We ran r2SCAN+rVV10 on Se₃Ti (space group #11) and found that its formation energy per atom is -0.96 eV per atom. When AlBPSb (space group #156) is calculated with PET-OMAD-S (machine-learned potential) (remark: doubtful), the lattice thermal conductivity at room temperature, averaged over x, y and z is 62.67 W m⁻¹ K⁻¹, the phonon thermal conductivity perpendicular to the c-axis at room temperature is 71.55 W m⁻¹ K⁻¹, the lattice thermal conductivity parallel to c (300 K) is 44.93 W m⁻¹ K⁻¹ and the average lattice thermal conductivity of the isotopically pure crystal at room temperature is 64.72 W m⁻¹ K⁻¹. We ran PBEsol on N₃NbTiV (space group #107) and found that its ρ_0 × λ (∥ c) is 9.650 10⁻¹⁶ Ω m². When a (001)-oriented surface of Cl₂F₂InRb (space group #123) is calculated with HSE06, with the vacuum from r2SCAN+rVV10, the surface ionisation energy calculated with HSE06 is 8.13 eV and the surface electron affinity χ calculated with HSE06 is 3.24 eV. When Al₅InN₆ (space group #8) (uniaxial strain ∥ [100]: -0.5%) is calculated with PBEsol, the volume per atom is 11.2 Å3/atom. We ran r²SCAN on a (101̄2)-oriented surface of Ga₃Hf₃Nb₂ (space group #193) and found that its surface energy σ is 2.27 J m⁻². We ran r2SCAN+rVV10 on Li₆Te₄Zn (space group #186) and found that its volume per atom is 23.3 Å3/atom. We ran LDA on BeC₂N₂S₂ (space group #5) and found that its magnetic moment is 0.00 μB/atom. We ran r²SCAN on K₇PSr₂ (space group #164) and found that its photon-energy span of the optically clear window above the lowest-lying plasmon mode is 0.06 eV, its hyperbolic bandwidth is 0.00 eV, its C* value in CIELAB colour space is 43, its CIE 1976 lightness (L*) is 74, its redness (a*) is 18 and its color coordinate b* is 39. When Pd₃Sb₂Sn₇ (space group #156) (without spin polarization) is calculated with r²SCAN, the bulk modulus B is 72 GPa. We ran r²SCAN on Bi₃Cd₂Sn (space group #44) and found that its magnetic moment is 0.00 μB/atom. When Br₂₀Ca₅In₄Li₆ (space group #147) is calculated with r2SCAN+rVV10, the magnetic moment is 0.00 μB/atom. We ran DD-RSH-CAM with spin-orbit coupling on H₂O₂Pb (space group #43) and found that its theoretical bandgap is 5.60 eV. When FeNbSi (space group #62) (without spin polarization) is calculated with r²SCAN, the volume per atom is 13.3 Å3/atom. When NbTaW₂ (space group #123) is calculated with MACE-MPA-0 (machine-learned potential), the lowest optical phonon frequency at Γ (imaginary shown as negative) is 134.9 cm⁻¹. When HfLiNO (space group #123) is calculated with HSE06, the theoretical smallest valence-to-conduction band separation at the same k-point is 0.75 eV, the theoretical E_g (with SOC) is 0.64 eV, the volumetric mass density is 8.74 g/cm^3 and the energy relative to competing phases is 45 meV/atom. When TlBC4N4 (space group I-4m2) is calculated with r²SCAN, the volume per atom is 19.1 Å3/atom. We ran r²SCAN on FeSiTh (space group #129) and found that its volume per atom is 19.2 Å3/atom. We ran PET-MAD-S 1.6+D3(BJ) (machine-learned potential) on a sheet of ScHO2 (space group Cmc21) (1 layer) and found that its cleavage energy E_cl is 0.91 J m⁻². When Ba₂F₂O₃Zr (space group #44) is calculated with r2SCAN+rVV10, the formation energy per atom is -3.73 eV per atom. We ran r2SCAN+U on Co₃FeO₄ (space group #23) and found that its theoretical bandgap is 0.69 eV. When YBiO3 (space group R-3) is calculated with r2SCAN+D4, the volume per atom is 16.7 Å3/atom. When CsKNaSb (space group R3m) is calculated with r2SCANh, the volume per atom is 38.9 Å3/atom. When FeCr2Se4 (space group C2/m) is calculated with r²SCAN, the volumetric mass density is 5.76 g/cm^3 and the energy relative to competing phases is 27 meV/atom. When FeCr2Se4 (C2/m) is measured, the density is 5.71 g/cm³ (monoclinic, NiAs-related, X-ray).